Calculated properties

Pt$_{2}$NiGa in No. 123 by DFT-r2SCAN -> modulus of elasticity in shear 92.2 GPa, Young's modulus (Y) 243 GPa, lateral contraction ratio ν 0.32, ρ 15.7 g/cc, bulk modulus (K) 223 GPa, universal anisotropy 0.35
TlNbV$_{2}$O$_{8}$ in No. 62 by DFT-r2SCAN -> 6s orbital population per Tl atom (occupied states) 1.9, centroid of the occupied Tl 6s PDOS (E$_{VBM}$ = 0) -1.82 eV, 6p orbital population per Tl atom (occupied states) 0.4, centroid of the occupied Tl 6p PDOS (E$_{VBM}$ = 0) -2.34 eV, 4d orbital population per Nb atom (occupied states) 2.4, centroid of the occupied Nb 4d PDOS (E$_{VBM}$ = 0) -3.73 eV